formula, symmetry, theory, remark, result
amorphous Si56Al23Mg21 oxide, -, r2SCAN+rVV10, a learned potential made the glass, density 2.59 g/cm³
Ni3Au3Pd2, #21, r2SCAN+rVV10, -, magnetic moment per atom 0.36 μB/atom